BaCaF5 (space group Pmmm) by DFT-r2SCAN → heat of formation -3.6 eV per atom